DFT results

According to HSE06 hybrid DFT, C16H14CaN2O4 (C2/c) has a calculated band gap of 3.6 eV.

According to r2SCAN meta-GGA, tetragonal Ti2FeIr2CuIn2 (P-4m2, #115) has a nearest neighbours (Ti–Fe) of 2.69 Å, a nearest neighbours (Ti–Ir) of 2.69 Å, a nearest neighbours (Cu–In) of 2.70 Å and a nearest neighbours (Ir–In) of 2.70 Å.

At the HSE06 hybrid DFT level, Zr2Nb (I4/mmm) (on the lattice of Ta2Nb) shows a calculated band gap of 0.0 eV.

According to r2SCAN meta-GGA, a single Co ↔ Pt site swap in orthorhombic CoPt2S4 (Imma, #74) (charge: 0) has an energy to exchange two nearby atoms of -0.17 eV.

According to HSE06 hybrid DFT, trigonal BaVMo2O8 (P-3m1, #164) has a sizes of the largest moments within atomic spheres (V) of 2.05 μB.

At the r2SCAN meta-GGA level, tetragonal Mg4CuGa (I422, #97) shows a volume of 19 Å³/atom.

According to r2SCAN+rVV10 shifted to the HSE06 gap, FrK2Cu3P2 (R-3m) has a refractive index at long wavelengths of 2.62, an electronic permittivity of 6.87, a refractive index at 589 nm of 3.21, a birefringence at long wavelengths of 0.161, a birefringence at 589 nm of 0.539 and an onset of direct absorption at 1 per μm of 1.97 eV.

According to r2SCAN meta-GGA, zircon lutetium vanadate has an electrons per atom (filled shells, O 2p) of 4.8 and a band centre from the valence band top (filled shells, O 2p) of -2.05 eV.